formula	symmetry	case	theory	highest power factor over relaxation time (with a coefficient of at least 100 microvolt per K, 300 K) [×10¹⁰ W/(m K² s)]
monoclinic NaSCN·2H2O	C2/c	electron transport	r2SCAN with spin–orbit coupling	5.0